First-principles data

At the HSE level, orthorhombic SrAg$_2$GeSe$_4$ (#31) shows a calculated band gap of 1.6 eV.
At the HSE level, orthorhombic zinc germanium nitride (#33) shows a calculated band gap of 3.2 eV. In the lab, it shows a band gap of 3.4 eV (vapor-liquid-solid grown, photoluminescence).
At the HSE level, hexagonal Ni$_{12}$Pt$_2$Si$_7$ (#174) shows a calculated band gap of 0.0 eV.
According to r²SCAN, TaW3Mo8 (Immm) has a calculated band gap of 0.0 eV.
At the r2SCAN+SOC level, orthorhombic Mg$_2$TaN$_3$ (#36) shows a calculated band gap of 3.4 eV.
According to HSE, orthorhombic Sr$_2$CaP$_2$ (#36) has a calculated band gap of 2.1 eV.
At the r²SCAN level, orthorhombic MoRhCu (#44) shows a calculated band gap of 0.0 eV.
According to r²SCAN, monoclinic Sc$_2$FeSi$_2$ (#12) has a calculated band gap of 0.0 eV.
According to HSE, NaAgRuCl6 (P-31c) has a calculated band gap of 1.4 eV.
At the GGA-PBEsol level, rhombohedral Ga$_2$Al$_2$NP$_3$ (#160) shows a calculated band gap of 0.0 eV.
According to HSE, monoclinic KCe$_2$Cl$_6$ (#15) has a calculated band gap of 1.2 eV.
According to HSE12, monoclinic MgGa$_2$Te$_4$ (#5) has a calculated band gap of 2.5 eV.